Computed values

Cu2 Rb2 S4 Ti1 in P4$_{2}$/mcm, Cu vacancy defect, in the growth that favours it most; r2SCAN with HSE06 band edges; formation energy (charge 0, Fermi level at VBM) 1.29 eV; formation energy (charge -1, Fermi level at VBM) 1.42 eV
hexagonal-diamond Ge, Al substitutional, in the growth that favours it most; r2SCAN with HSE06 band edges; formation energy (charge 0, Fermi level at VBM) 0.10 eV; formation energy (charge -1, Fermi level at VBM) 0.12 eV
Ba1 Ga1 H1 Sn1 in P3m1, substitutional K on the Ba site, in equilibrium with the phases into which the crystal would decompose; r2SCAN with HSE06 band edges; formation energy (charge +1, Fermi level at VBM) 1.53 eV; formation energy (charge 0, Fermi level at VBM) 0.94 eV; formation energy (charge -1, Fermi level at VBM) 0.95 eV
YCuSe2 in P2/m, Br on Se's site, site 2m at 0.25 0 0.67, in the growth that favours it most; r2SCAN with HSE06 band edges (remark: further charges may be stable); formation energy (charge +1, Fermi level at VBM) 0.13 eV; formation energy (charge 0, Fermi level at VBM) 1.71 eV